Computed values

Crystal & Symmetry & Case & Theory & Remark & Result \\
\hline
Ca$_2$Pt$_2$ZnIn$_3$ & #8 & - & r²SCAN & - & ε″ (interband, 0.5 eV) 47; ε″ (interband, 0.75 eV) 29; ε″ (interband, 1 eV) 27; ε″ (interband, 1.25 eV) 21; ε″ (interband, 1.5 eV) 22; ε″ (interband, 2 eV) 13 \\
paramontroseite vanadium(IV) oxide & #62 & - & r²SCAN+DMFT at 600 K & - & magnetic-ion PDOS normalized to the total DOS at the poorer DMFT gap edge (0 when the gap is absent or determined by a wide band) 0.00 % \\
Gd$_2$S$_2$Te & #164 & - & r²SCAN & - & magnetization M 2.80 μB per atom \\
Ba$_3$LaSn$_2$O$_9$ & #164 & - & r²SCAN & - & V/N 15.9 Å3/atom \\
Pd$_4$Au$_4$Zn & #139 & - & r²SCAN & - & shortest Au–Au bond length 2.77 Å; minimum palladium–zinc bond distance d$_{min}$ 2.77 Å \\
K$_2$Sn$_2$Se$_5$ & #15 & - & r²SCAN+rVV10 & - & bulk modulus B$_0$ 26 GPa \\
KBeScSe$_3$ & #63 & - & r²SCAN & - & m*$_{DOS}$ (electrons) 1.1 m_e; N$_c$ at 300 K 2.9e+19 cm⁻³; energy offset of the second conduction band from the first 0.15 eV; hole eff. mass 0.55 m_e; hole DOS mass m$_{dh}$ 1.1 m_e; N$_v$ at 300 K 2.8e+19 cm⁻³ \\
Ta$_4$W$_3$Ru & #47 & - & r²SCAN & - & cell length a 3.204 Å; lattice constant b 4.547 Å; c-axis lattice parameter 9.074 Å \\
CaCl2-type platinic oxide & - & -1.5% uniaxial deformation along [001] & SG4 & - & lowest q = 0 optical phonon frequency ν$_{opt}$ (minus sign if imaginary) 178.8 1/cm \\
La$_4$HfAs$_5$ & #79 & - & r²SCAN+rVV10 & - & product of resistivity and electron mean free path along the least favourable axis 41.2 ×10⁻¹⁶ Ω m² \\
In$_2$AlAs$_3$ & #119 & hole-type charge carriers & HSE06 with spin–orbit coupling & - & peak relaxation-time-normalized power factor at 300 K 7.2 ×10¹⁰ W/(m K² s); peak relaxation-time-normalized power factor at 600 K 25 ×10¹⁰ W/(m K² s); peak relaxation-time-normalized power factor at 900 K 47 ×10¹⁰ W/(m K² s) \\
half-Heusler hafnium nickel stannide & #216 & vacancy on the Sn sublattice, at the allowed chemical potentials that minimize its formation energy & r²SCAN with HSE06 band edges & further charges may be stable & charge-state +2 formation energy (E$_F$ at the VB maximum) 3.88 eV; charge-state +1 formation energy (E$_F$ at the VB maximum) 3.90 eV; charge-state 0 formation energy (E$_F$ at the VB maximum) 4.11 eV \\
AgCu & #123 & +1% uniaxial deformation along [100] & r²SCAN & - & DOS within ~0.2 eV of E$_F$ 0.273 states/eV per atom; E$_{strained}$ − E$_{unstrained}$ 0.477 meV/atom; uniaxial tensile stress (negative in compression) 0.948 GPa \\
Hf$_2$Nb$_2$Ga & #139 & - & PBEsol & - & lowest q = 0 optical phonon frequency ν$_{opt}$ (minus sign if imaginary) 81.72 1/cm; basal-plane ρ$_e$-ph at 300 K 23.30 μΩ cm; e-ph resistivity at 300 K (I ∥ c) 75.49 μΩ cm; electron-phonon coupling constant λ 0.699; electron mean free path λ (300 K) 3.137 nm \\
HfPd$_7$Au$_4$ & #2 & - & r²SCAN & - & bare plasma frequency ω$_{pl}$ 4.60 eV; rms Fermi velocity ⟨v_F²⟩^(1/2) 6.11 ×10⁵ m/s; interconnect figure of merit ρλ 15.3 ×10⁻¹⁶ Ω m²; smallest intraband plasma frequency 3.82 eV; max. plasma freq. 5.31 eV; ρ$_{0λ}$ along the best axis 11.9 ×10⁻¹⁶ Ω m² \\
La$_2$Ir(10$\bar{1}$0) surface & #164 & thickness t = 14.6 Å & HSE06 & - & work function Φ 2.62 eV \\